Calculated properties

compound, space group, case, theory, remark, result, observed
Au1 Ge4 La2 Rh3, "P4̄m2, no. 115", -, r2SCAN, -, ε′(633 nm) -2.4; imaginary part of the dielectric constant at a wavelength of 633 nm 11, -
Ga4 La5, "C2/m, no. 12", -, r2SCAN, -, maximum ρλ over the transport axes 46.6 ×10⁻¹⁶ Ω m², -
C₆H₆N₄O₂, "P1̄, no. 2", -, r²SCAN+rVV10, -, shortest H–N bond length 1.01 angstrom; shortest C–H bond length 1.09 angstrom; shortest C–O bond length 1.23 angstrom; shortest C–N bond length 1.32 angstrom, -
Ge1 Ni2, "P6₃/mmc, no. 194", -2% biaxial strain in the (0001) plane, r2SCAN, -, cell volume per atom 11.2 Å^3/atom, -
Pb1 Se4 Sn3, "Cmmm, no. 65", -, PBEsol, -, bulk modulus B 55 GPa, -
Ba1 O12 W6, "I4/m, no. 87", -, r2SCAN, -, net magnetization 0.00 μB/atom, -
rhombohedral LaAlO₃, "R3̄c, no. 167", -, r²SCAN+SOC, -, calculated lowest direct band-gap energy E_dir 4.405 eV, band gap = 5.6 eV (perovskite)
Cd1 Se2 Zn1, "P3m1, no. 156", "substitutional nitrogen impurity at the selenium site (N_Se), site 1b at 1/3 2/3 0.85, in the growth that favours it most", r²SCAN+rVV10 with HSE06 band edges, further charges may be stable, "defect formation energy ΔHD,q (q = 0, EF = EV) 2.93 eV; defect formation energy ΔHD,q (q = -1, EF = EV) 3.13 eV", -